First-principles data

1. EuNi₂As₂ (P4/nmm): DFT-r2SCAN conventional cell volume 165.7 Å³, number of atoms in the cell 10, volume per atom 16.57 Å³
2. AgCuTiTe₃ (C2/m): r²SCAN+rVV10 conventional cell volume 589.2 Å³, number of formula units Z 4, volume per atom 24.55 Å³
3. 4H-zinc(II) sulfide (P6₃mc): DFT-PBE conventional cell volume 161.1 Å³, number of formula units Z 4, volume per atom 20.13 Å³
4. Fr₂RbBiH₆ (Fm-3m): DFT-r2SCAN cell volume V 984.6 Å³, number of atoms in the cell 40
5. CaCdBr₄ (P2/m): PET-OMat-S+D3(BJ) (machine-learned potential) cell volume V (6 atoms) 183.0 Å³, volume per atom 30.50 Å³
6. zinc blende ZnO: SCAN conventional cell volume 94.27 Å³, number of atoms in the cell 8
7. KH₂N (P2₁/m): SG4 unit cell volume (Z = 2) 105.1 Å³
8. CrCoAs (P4/nmm): PET-OMat-S (machine-learned potential) conventional cell volume (Z = 2) 78.35 Å³
9. W₂V₂S₅Te₃ (Pm): SCAN+rVV10 unit-cell volume 248.7 Å³, number of atoms in the cell 12
10. Ta₅WMo₄ (P4/mmm): MACE-MPA-0 (machine-learned potential) unit cell volume (10 atoms) 169.2 Å³
11. lanthanum scandium oxide (LaScO₃) (R-3c): DFT-PBEsol conventional cell volume (hexagonal axes) 390.9 Å³, number of formula units Z 6
12. SrCaS₄ (P2/c): DFT-r2SCAN unit cell volume 297.8 Å³, number of atoms in the cell 12, volume per atom 24.81 Å³
13. Ga₂GeSiO₇ (Cm): MACE-MPA-0 (machine-learned potential) volume of the unit cell 250.2 Å³, number of atoms in the cell 22, volume per atom 11.37 Å³
14. Ba₃Sn₂ (P4₃2₁2): DFT-HSE06 unit cell volume (Z = 4) 803.6 Å³, volume per atom 40.18 Å³
15. SbTeI (C2/m): PBE0 volume of the conventional unit cell (12 atoms) 458.5 Å³
16. Ga₆Al₄As₅P₃Sb₂ (C2): DFT-PBEsol cell volume V 924.3 Å³, number of formula units Z 2